Computed values

Task: estimate the r2SCAN+rVV10 result for monoclinic Sr6SeS5 [#12].
Answer: r.m.s. amplitude of vibration of strontium parallel to the a axis at 298 K 0.092 angstrom, u_rms(Sr) along b at 298 K 0.092 angstrom, Sr c-axis RMS displacement at 298 K 0.092 angstrom, r.m.s. amplitude of vibration of selenium parallel to the a axis at 298 K 0.091 angstrom, u_rms(Se) along b at 298 K 0.091 angstrom and Se c-axis RMS displacement at 298 K 0.091 angstrom

Task: estimate the r2SCAN+U result for triclinic BiNiO5As [#2].
Answer: r.m.s. amplitude of vibration of bismuth parallel to the a axis at 298 K 0.080 angstrom, u_rms(Bi) along b at 298 K 0.068 angstrom, Bi c-axis RMS displacement at 298 K 0.085 angstrom, r.m.s. amplitude of vibration of nickel parallel to the a axis at 298 K 0.073 angstrom, u_rms(Ni) along b at 298 K 0.081 angstrom and Ni c-axis RMS displacement at 298 K 0.078 angstrom

Q: What does DFT-r2SCAN give for chalcomenite (CuSeO3·2H2O)?
A: The r.m.s. amplitude of vibration of copper parallel to the a axis at 298 K is 0.104 angstrom, the u_rms(Cu) along b at 298 K is 0.096 angstrom, the Cu c-axis RMS displacement at 298 K is 0.108 angstrom, the r.m.s. amplitude of vibration of hydrogen parallel to the a axis at 298 K is 0.173 angstrom, the u_rms(H) along b at 298 K is 0.163 angstrom and the H c-axis RMS displacement at 298 K is 0.183 angstrom.

Task: estimate the DFT-r2SCAN result for double perovskite ScCa2SbO6.
Answer: r.m.s. amplitude of vibration of antimony parallel to the a axis at 298 K 0.051 angstrom, u_rms(Sb) along b at 298 K 0.050 angstrom, Sb c-axis RMS displacement at 298 K 0.050 angstrom, r.m.s. amplitude of vibration of oxygen parallel to the a axis at 298 K 0.078 angstrom, u_rms(O) along b at 298 K 0.079 angstrom and O c-axis RMS displacement at 298 K 0.080 angstrom